Computed values

| compound | symmetry | method | result |
|---|---|---|---|
| Ca-Mg-Bi compound CaMg₂Bi₂ | P3̄m1 | r2SCAN+rVV10 and r2SCAN | Fröhlich α (electrons) 0.495; Eb (electron polaron) 12 meV; effective mass of the electron polaron 0.34 m_e; Fröhlich electron-phonon coupling parameter for holes 0.400; stabilisation energy of the hole polaron 10 meV; averaged LO-phonon energy ELO 25 meV |
| Ba4Nb2O9 | P63/m | DFT (r2SCAN) | elastic stiffness C11 140 GPa; elastic stiffness C12 68.8 GPa; elastic stiffness C13 55.9 GPa; elastic stiffness C33 103 GPa; elastic stiffness C44 32.8 GPa |